Computed values

Task: estimate the HSE result for Ca1 S1 Se1 Sn1 in I-4m2.
Answer: volume of the unit cell 405.8 Å³ and number of formula units Z 4

Task: estimate the AM05 result for Cd1 Mg4 Se3 Te2 in Cm.
Answer: volume of the unit cell 593.1 Å³ and number of formula units Z 2